First-principles data

r2SCAN run on SrLi2AsH (Cmcm) finished: unit cell volume = 344.6 Å³, number of atoms in the cell = 20
r2SCAN+rVV10 run on In5P3S3 (Pmm2) finished: cell volume = 288.5 Å³, number of atoms in the cell = 11